At the DFT-PBE level, cubic InN shows a shear modulus (Hill average) of 52.01 GPa, a Young's modulus (Hill average) of 136.5 GPa, an elastic constant C11 of 159.0 GPa, an elastic constant C12 of 102.3 GPa, an elastic constant C44 of 78.03 GPa and a Poisson's ratio (Hill average) of 0.312.
At the PET-OMAD-S (machine-learned potential) level, Zr2Fe intermetallic (space group I4/mcm) shows a shear modulus (Hill average) of 24.99 GPa, a Young's modulus (Hill average) of 69.98 GPa, an elastic constant C11 of 171.8 GPa, an elastic constant C12 of 118.9 GPa, an elastic constant C13 of 77.90 GPa and an elastic constant C33 of 166.5 GPa.
At the DFT (LDA) level, ordered Mg0.5Cd0.5O (space group P4/mmm) shows a shear modulus (Hill average) of 74.34 GPa, a Young's modulus (Hill average) of 193.9 GPa, a highest zone-centre vibration of the computed cell of 507.2 cm⁻¹, a Poisson's ratio (Hill average) of 0.304, a longitudinal speed of sound in a polycrystal of 6.498 km/s and a transverse speed of sound in a polycrystal of 3.449 km/s.
At the DFT-r2SCAN level, BaTiF6 (barium titanium fluoride) (space group R-3m) (on the lattice of BaGeF6) shows a shear modulus (Hill average) of 32.12 GPa, a Young's modulus (Hill average) of 84.19 GPa, an elastic constant C11 of 131.6 GPa, an elastic constant C12 of 54.32 GPa and an elastic constant C13 of 35.28 GPa.